Simulation summary

compound; space group; case; theory; result
Au6 In1 Mg3; No. 11; -; r2SCAN; enthalpy of formation -0.44 eV per atom
Cd1 Pb1 Se1 Te1; No. 156; -; r2SCAN; m_e* 0.37 m_e
CsSbCl4; P2/c; (010) surface; r2SCAN+rVV10; "depth of the valence band maximum below the vacuum level in semilocal DFT 6.62 eV; surface semi-local DFT electron affinity (EA) 2.97 eV"
Ba2 Ca1 H2 O4 Zr1; No. 127; -; r2SCAN; cell volume per atom 15.6 Å³ per atom
As1 Cl1 Cu2 O4; No. 11; -; r2SCAN; "C11 76.1 GPa; C12 51.0 GPa; C13 44.7 GPa; C22 122 GPa; C23 60.1 GPa; C33 204 GPa"
Ag1 Au1 Se3 Te1; No. 11; sulfur substitutional on selenium, 2e site at (0.4, 0.25, 0.35), most favorable growth conditions for the defect; r2SCAN+rVV10 with HSE06 band edges; E_form at the VBM (q = 0) 0.14 eV
Ba2 Cu1 Rh1; No. 194; -; r2SCAN+rVV10; "unscreened Drude plasma energy 2.02 eV; lowest bare plasma energy over all polarisations 1.76 eV; energy of the lowest plasmon mode 7.56 eV; solar energy absorption of an opaque layer 52 %; visible light transmission (VLT) through a 10 nm film 33 %; width of the hyperbolic region 0.00 eV"
As1 Ca1 Cs1 S4; No. 11; -; r2SCAN+rVV10; "distance to the convex hull 0.0 meV/atom; cohesion energy 3.82 eV per atom; crystal density 3.20 g/cm3"
SrNiO3; C2/c; (11-1) surface, no spin; r2SCAN+U+rVV10; E_surf 1.32 J/m2
Ca2 O6 Pu1; No. 58; -; r2SCAN; calculated bandgap 0.68 eV
Au3 Ba3 O1; No. 12; -; r2SCAN; DOS at the Fermi level 0.62 per eV per atom
Ir1 La4 S1 Se2; No. 10; -; r2SCAN+rVV10; "minimum lanthanum–iridium bond distance d_min 2.84 Å; minimum lanthanum–sulfur bond distance d_min 2.95 Å; minimum lanthanum–selenium bond distance d_min 3.04 Å"